Crystal  Space group  Theory  Result
C13H17Br2N5O2Pt  P-1  rVV10  cell volume (80 atoms) 881.7 Å³
Y₂Ni₈SiGe  Immm  SG4  volume of the unit cell 320.9 Å³; number of atoms in the cell 24
NaAlSi  P4/nmm  vdW-DF-cx  volume of the unit cell 125.6 Å³; number of formula units Z 2
Sn₄Si₃Ge  Cm  DFT (PBEsol)  volume of the conventional unit cell 436.2 Å³; number of formula units Z 2
Mo4SeTe7  P3m1  vdW-DF2  cell volume V 355.5 Å³; number of formula units Z 1
CdZn₃Te₄  P3m1  DFT (PBE)  conventional cell volume (8 atoms) 249.1 Å³
WTi₂ZrC₄  R3m  MACE-MPA-0 (machine-learned potential)  volume of the conventional unit cell (hexagonal axes, Z = 3) 262.1 Å³
orthorhombic perovskite BTO  -  DFT (PBE)  cell volume 135.5 Å³; number of formula units Z 2; volume per atom 13.55 Å³
InGaO₂  P4mm  rev-vdW-DF2  cell volume 65.16 Å³; number of atoms in the cell 4; volume per atom 16.29 Å³
La₆Ag₂N  P2₁/c  DFT (r2SCAN)  cell volume V 543.2 Å³; number of atoms in the cell 18
Cs₂PuI₂Br₄  C2/m  r²SCAN+U  cell volume V 761.6 Å³; number of atoms in the cell 18
Cd4Zn3HgSe8  Cm  Stillinger-Weber (force field)  unit cell volume 825.0 Å³; number of formula units Z 2